DFT results

Task: estimate the r2SCAN result for tetragonal Ca5 Ge1 In2 [I4/mcm].
Answer: V_zz at the In nucleus -5.47 ×10²¹ V/m², asymmetry parameter η of the In EFG tensor 0.57, size of the In NMR quadrupolar coupling C_Q 102 MHz and highest In NQR frequency 16.6 MHz

Q: What does r2SCAN+rVV10 give for rhombohedral Rh1 Te1 Y2 [R3m]?
A: The ρλ figure of merit along the worst transport axis is 31.7 ×10⁻¹⁶ Ω m².

Q: What does r2SCAN+rVV10 give for Ba3HgIn [Pmc21]?
A: The incompressibility is 19 GPa.

Task: estimate the r2SCAN result for tetragonal O8 Sc1 V2 Y1 [I-4m2].
Answer: mean atoms-in-molecules (AIM) charge on Y 2.30 e, mean atoms-in-molecules (AIM) charge on Sc 2.19 e, mean atoms-in-molecules (AIM) charge on V 2.27 e and mean atoms-in-molecules (AIM) charge on O -1.13 e

Q: What does r2SCAN give for KLiWO4·H2O [Pbca]?
A: The minimum oxygen–hydrogen bond distance d_min is 0.98 Å, the minimum tungsten–oxygen bond distance d_min is 1.76 Å, the minimum lithium–oxygen bond distance d_min is 1.90 Å and the minimum potassium–oxygen bond distance d_min is 2.78 Å.

Q: What does r2SCAN give for Zr5C4O [R-3m]?
A: The modulus of rigidity (G) is 154 GPa, the tensile modulus is 374 GPa, the Poisson's ratio (μ) is 0.22, the theoretical density is 6.67 g/cm^3, the B is 218 GPa and the Ranganathan–Ostoja-Starzewski anisotropy index is 0.03.

Q: What does r2SCAN+U give for triclinic F6 Sr1 V1 [P-1]?
A: The elastic stiffness constant C11 is 69.0 GPa, the elastic stiffness constant C12 is 44.1 GPa, the elastic stiffness constant C13 is 37.6 GPa, the elastic stiffness constant C22 is 75.5 GPa, the elastic stiffness constant C23 is 33.3 GPa and the elastic stiffness constant C33 is 77.1 GPa.

Task: estimate the HSE06 result for orthorhombic As2 Ba2 Cl1 La1 [Pmmn].
Answer: theoretical electronic band gap 0.87 eV

Q: What does r2SCAN+rVV10 give for a film of In(110) (I4/mmm) on SrS(100) (Fm-3m) (remark: this method failed a lab check: work of separation)?
A: The interface separation energy is 0.438 J/m².

Task: estimate the r2SCAN result for cubic Au4 In1 Sn12 [Im-3].
Answer: Sn 5s orbital occupancy per atom 1.6, DOS-weighted average of E − E_F over occupied Sn 5s states -6.99 eV, Sn 5p orbital occupancy per atom 2.5 and DOS-weighted average of E − E_F over occupied Sn 5p states -2.90 eV

Task: estimate the r2SCAN result for monoclinic Co1 N5 Ti2 W1 [Cm].
Answer: theoretical density 7.40 g/cm^3, cohesive energy per atom 6.08 eV/atom and DOS at E_F 0.14 per eV per atom

Task: estimate the r2SCAN+SOC result for tetragonal Fe1 Ir6 Mn1 [P4/mmm].
Answer: μ_orb of Mn (spins ∥ c) 0.067 μB and orbital moment per Mn atom (M ∥ a) 0.069 μB

Task: estimate the HSE06 result for CsAu3Se2 [P-3m1] (on the lattice of CsAu3Te2).
Answer: theoretical direct gap E_g,dir 3.720 eV

Task: estimate the r2SCAN result for trigonal As2 C2 Cr1 Ti3 [P3m1].
Answer: maximum spin moment within an atomic sphere 1.98 μB

Q: What does r2SCAN+rVV10 give for Cr(110) on Al-ended Ti2AlN(0001) (211 MAX structure)?
A: The work of interfacial separation per unit area is 3.60 J/m², the work of adhesion (lesser of the work of separation and twice the metal surface energy) is 3.60 J/m², the wetting angle is 81.4 degrees and the interfacial spacing d is 2.20 Å.

Task: estimate the PET-OMat-S (machine-learned potential) result for Sc2CuAl [P4/mmm].
Answer: lowest ω_opt(Γ) (< 0 if imaginary) 127.8 cm-1